DFT results

r²SCAN gives rubidium magnesium cadmium fluoride (Rb3Mg2CdF9) [P-3m1] a formation energy relative to the convex hull of 2 meV atom⁻¹, an E_coh per atom of 4.25 eV atom⁻¹ and a density of 4.50 g/cm3.